Computed values

F-43m AlP(110) on R-3m RbNdO2(10-14) | r2SCAN+rVV10 with HSE06 band edges (remark: 4f levels left out) | valence-band edge of the film above that of the substrate: 1.92 eV | conduction-band edge of the film above that of the substrate: -0.61 eV
rhombohedral La2GeI2 (0001) with a cubic MgSe (100) overlayer, fit 2 | r2SCAN+rVV10 with HSE06 band edges | valence-band edge of the film above that of the substrate: -0.215 eV | conduction-band edge of the film above that of the substrate: 1.69 eV